We ran r2SCAN on SrZn2AgGa (space group I4mm) (at the lattice parameters of SrZn2InGa) and found that its calculated E_gap is 0.00 eV. We ran r2SCAN+U on Bi2MnF11 (space group C2/c) and found that its calculated E_gap is 0.00 eV.